beta-silver gallium oxide / r²SCAN / (e_31,f²/ε)_max 8.1 GPa